Formula, Space group, Theory, Remark, Result
amorphous As12Se88, -, r²SCAN+rVV10, a learned potential made the glass, ρ 4.247 g cm⁻³; Young's modulus 12.133 GPa; mean coordination number (MCN) 2.113; mean bond length ⟨d⟩ 2.381 angstrom; E_form 0.061 eV/atom
KInSb4, C2, r²SCAN+rVV10, -, mass density 4.94 g cm⁻³; crystal binding energy relative to isolated atoms 2.71 eV/atom
Sr3HfRuO7, I4mm, r2SCAN meta-GGA, -, mass density 6.50 g cm⁻³
trigonal NaSr₆Ni₈Ir₂Zn₃Si₂, P3̄m1, r²SCAN+rVV10, -, mass density 5.73 g cm⁻³; decomposition energy ΔEd (compound minus competing phases) 42 meV per atom; crystal binding energy relative to isolated atoms 4.00 eV/atom; D(EF) 0.54 per eV per atom